| Formula | Symmetry | System | Functional | Remark | Result |
|---|---|---|---|---|---|
| monoclinic Na$_{3}$SiSe$_{4}$ | P2$_{1}$/c, no. 14 | vacancy on the Na sublattice, Wyckoff site 4e at 0.43, 0.61, 0.48, growth conditions giving the lowest defect formation energy | r2SCAN+rVV10 with HSE06 band edges | further charges may be stable | formation energy with the Fermi level at midgap 0.52 eV |
| tetragonal Ti$_{4}$NbCo$_{5}$ intermetallic | P4/mmm, no. 123 | - | r2SCAN + spin-orbit coupling | - | m$_{orb}$(Nb) for M ∥ c -0.010 Bohr magnetons; orbital moment per Nb atom (M ∥ a) -0.011 Bohr magnetons |
| antiperovskite Ca3AuN | - | - | HSE03+SOC | - | lowest zone-centre optic mode frequency (negative when imaginary) 69.61 cm^-1 |
| Li5Ni4FeO10 | C2/m | - | r2SCAN+U | - | effective mass of electrons 2.00 m_0 |
| TlAgMnCl6 | P312 | - | r2SCAN+U+rVV10 shifted to the HSE06 gap | - | RI (long-wavelength limit) 2.34; electronic part of the relative permittivity (ε$_{el}$) 5.47; n at 589 nm 2.78; long-wavelength refractive-index anisotropy 0.034; refractive-index anisotropy at 589 nm 0.393; direct absorption onset at α = 1 μm⁻¹ 1.48 eV |
| SrZnO2 | R-3m | - | r²SCAN | - | effective mass of electrons 0.58 m_0 |
| orthorhombic CrAsSe$_{3}$ | Pnma, no. 62 | - | r2SCAN+rVV10 | - | single-axis rms displacement u$_{rms}$ (Cr, 298 K) 0.093 angstrom; single-axis rms displacement u$_{rms}$ (As, 298 K) 0.131 angstrom; single-axis rms displacement u$_{rms}$ (Se, 298 K) 0.106 angstrom |
| monoclinic silver manganese chloride Ag$_{5}$Mn$_{2}$Cl$_{12}$ | C2/m, no. 12 | - | r2SCAN+U | - | ρ × λ (worst axis) 282 ×10⁻¹⁶ Ω m²; degree of spin polarization of the current -3 % |
| triclinic cerium hafnium oxide CeHf$_{3}$O$_{8}$ | P$\bar{1}$, no. 2 | - | HSE06 | - | calculated VBM–CBM gap 3.93 eV |
| C18H20N4 | P-1 | - | r2SCAN+rVV10 | - | first-order pressure coefficient of the electronic gap -155 meV/GPa; calculated derivative of the band gap with respect to ln V 1.52 eV; calculated volume deformation potential of the minimum direct band gap 1.45 eV; B 9.8 GPa |
| orthorhombic rhenium iridium silicide ReIrSi$_{3}$ | Pbcn, no. 60 | - | r²SCAN | - | density ρ 10.80 g/cm3; decomposition energy (negative if stable) 33 meV atom⁻¹; cohesive energy (E$_{coh}$) 6.25 eV/atom |
| monoclinic calcium europium iridium oxide CaEu$_{2}$IrO$_{6}$ | P2$_{1}$/c, no. 14 | - | r²SCAN | - | minimum Ir–O interatomic distance 1.97 angstrom; minimum Ca–O interatomic distance 2.26 angstrom; minimum Eu–O interatomic distance 2.36 angstrom |